* Cu3TaTe2Se2 in Cmm2: HSE06+D3 heat of formation -0.4 eV/atom
* NiPtO<sub>4</sub> in P-3m1, 2 + 2 superlattice: r²SCAN (remark: doubtful: it includes the strain energy of another functional's geometry) heat of formation -0.6 eV/atom
* ScHfSi in Pmc2<sub>1</sub>: r²SCAN heat of formation -0.6 eV/atom
* LaSbOSe<sub>2</sub> in P4/nmm: r2SCAN+rVV10 heat of formation -1.9 eV/atom
* Sc<sub>2</sub>WO<sub>6</sub> in P4<sub>2</sub>/mnm: HSE06 heat of formation -3.0 eV/atom
* Fe<sub>3</sub>Ni<sub>8</sub> in C2/m: r²SCAN heat of formation -0.1 eV/atom
* SrCa<sub>2</sub>Zn<sub>2</sub>Ga<sub>2</sub> in R-3m: r²SCAN heat of formation -0.4 eV/atom
* PbNp(PO<sub>4</sub>)<sub>2</sub> in R-3: r2SCAN+U heat of formation -2.7 eV/atom
* ZrNi2 in Cmcm: r²SCAN heat of formation -0.4 eV/atom
* Bi<sub>2</sub>GeSe<sub>4</sub> in R3m: r2SCAN+rVV10 heat of formation -0.3 eV/atom
* BaAgAuS<sub>2</sub> in Cmme: r²SCAN heat of formation -1.1 eV/atom
* LaScZr<sub>2</sub>P<sub>4</sub> in P2/m, 1 + 1 superlattice: GGA-PBEsol heat of formation -1.5 eV/atom